Computed values

Calculations on Sr3P2 in Ia-3 with r²SCAN+rVV10 shifted to the HSE06 gap yield a direct optical absorption coefficient α at λ = 589 nm of 0.00 per μm and a theoretical maximum power conversion efficiency of a 0.5 μm thick solar cell from direct absorption of 11.8 %. Calculations on Cs2AgBiBr6 double perovskite with r²SCAN+rVV10 shifted to the HSE06 gap yield a direct optical absorption coefficient α at λ = 589 nm of 0.00 per μm and a theoretical maximum power conversion efficiency of a 0.5 μm thick solar cell from direct absorption of 1.7 %.